First-principles data

1. orthorhombic tantalum(V) oxide (No. 59), gap: HSE06, wavelength: 589, thickness: 500: r2SCAN with independent particles and HSE06's gap, at 589 nm n at 589 nm (for ħω < direct Eg) 2.13, birefringence Δn at 589 nm for a photon energy below the direct gap 0.284